r²SCAN+rVV10 predicts that CuBSeS (201̄) [No. 9] has an E_surf of 0.51 J m⁻².

r2SCAN predicts that the (30-32) surface of Zr3CuBe5 [P-62m] has an E_surf of 2.05 J m⁻².